Calculated properties

[PBEsol+DMFT at 600 K with a fixed double counting, paramagnetic] TiNaS2 (R-3m), double counting: fixed, kelvin: 600: DMFT mass enhancement 1/Z = 1.6, linear specific-heat coefficient γ (DMFT, per f.u.) = 14.6 mJ/(mol K²), largest long-lived local moment along one axis in paramagnetic DMFT = 0.5 μ_B, largest equal-time local moment along one axis in DMFT = 1.58 μ_B